{"compound": "Li4Bi2O", "space_group": "Cmmm, No. 65", "method": "vdW-DF3-opt2", "density [g/cm³]": 6.42, "energy above competing phases [meV/atom]": 27, "states at Fermi level [per eV per atom]": 0.20}
{"compound": "FrAm(SeO4)2", "space_group": "P-1", "method": "DFT (r2SCAN)", "nearest neighbours (Se–O) [Å]": 1.62, "nearest neighbours (Am–O) [Å]": 2.33, "nearest neighbours (Fr–O) [Å]": 3.30}
{"compound": "c-BN(110) on a cubic TiN(100) substrate", "method": "r²SCAN+rVV10", "remark": "carriers leaked into the film; an idealized interface; this method failed its lab check", "inverse interface capacitance with relaxed ions [m²/F]": -1.5, "added equivalent oxide thickness with relaxed ions [Å]": -0.5}
{"compound": "Mn2RhTe6", "space_group": "P-31m, No. 162", "method": "r²SCAN+rVV10", "field gradient Vzz (Te) [×10²¹ V/m²]": 6.77, "field gradient's asymmetry (Te)": 0.82}
{"compound": "NiMoO4", "space_group": "Cmcm, No. 63", "method": "DFT (r2SCAN)", "magnetic moment [μB/atom]": 0.33}
{"compound": "Mn3Au5", "space_group": "C2/m", "method": "DFT (r2SCAN)", "volume [Å³/atom]": 16.8}
{"compound": "Ba2SrB2S6", "space_group": "C2/m, No. 12", "system": "p-type transport", "method": "HSE06 + spin-orbit coupling", "highest power factor over relaxation time (300 K) [×10¹⁰ W/(m K² s)]": 9.7, "highest power factor over relaxation time (600 K) [×10¹⁰ W/(m K² s)]": 25, "highest power factor over relaxation time (900 K) [×10¹⁰ W/(m K² s)]": 36}
{"compound": "BaMgCu", "space_group": "I4/mmm, No. 139", "method": "DFT (r2SCAN)", "field gradient Vzz (Ba) [×10²¹ V/m²]": 0.36, "field gradient's asymmetry (Ba)": 0.00, "quadrupole coupling size (Ba) [MHz]": 2.04, "highest NQR line (Ba) [MHz]": 1.02, "field gradient Vzz (Mg) [×10²¹ V/m²]": 1.15, "field gradient's asymmetry (Mg)": 0.44}
{"compound": "Ru(0001) bonded to quartz-type SiO2(0001)", "method": "r²SCAN+rVV10 with HSE06 band edges", "electron barrier [eV]": 2.87}
{"compound": "Mg3NbCo8", "space_group": "P3m1, No. 156", "system": "neutral v_Mg (next to 12 Co and 4 Mg), 36 atoms per supercell", "method": "DFT (r2SCAN)", "density of states within about 0.4 eV of the Fermi level [states/eV per atom]": 0.828, "spin polarisation near the Fermi level [%]": -48.93, "largest spin moment on one atom [μB]": 1.881}
{"compound": "Ca2Al2Se5", "space_group": "P-3m1, No. 164", "method": "r²SCAN+rVV10", "density [g/cm³]": 3.79, "energy above competing phases [meV/atom]": 85, "cohesive energy [eV/atom]": 4.35}
{"compound": "Co5Al4Ge", "space_group": "P4/mmm", "method": "DFT (r2SCAN)", "remark": "the magnetic order is undecided", "largest atomic moment [μB]": 0.82, "magnetisation [T]": 0.00, "size of the spin polarisation at Fermi level [%]": 0.00}
{"compound": "Mo67Si33 amorphous alloy", "method": "DFT (r2SCAN)", "remark": "a learned potential made the glass; some cells are partly ordered; not converged", "thermopower at 300 K [μV/K]": -2.1}
{"compound": "Ba2Ir3InSn4", "space_group": "P-4m2", "method": "DFT (r2SCAN)", "electrons per atom (filled shells, In 5p)": 2.2, "band centre from the Fermi level (filled shells, In 5p) [eV]": -3.76, "electrons per atom (filled shells, Sn 5s)": 1.4, "band centre from the Fermi level (filled shells, Sn 5s) [eV]": -7.63, "electrons per atom (filled shells, Sn 5p)": 2.8, "band centre from the Fermi level (filled shells, Sn 5p) [eV]": -3.07}
{"compound": "LaRh4Ge6", "space_group": "I-42m", "method": "DFT (r2SCAN)", "field gradient Vzz (La) [×10²¹ V/m²]": 16.5, "field gradient's asymmetry (La)": 0.00, "quadrupole coupling size (La) [MHz]": 82.1, "highest NQR line (La) [MHz]": 17.6, "field gradient Vzz (Rh) [×10²¹ V/m²]": -4.00, "field gradient's asymmetry (Rh)": 0.73}
{"compound": "F-43m AlP(100) on Pnma Sr2Si(001)", "method": "r²SCAN+rVV10 with HSE06 band edges", "valence offset (film less substrate) [eV]": -1.33, "conduction offset (film less substrate) [eV]": 0.15}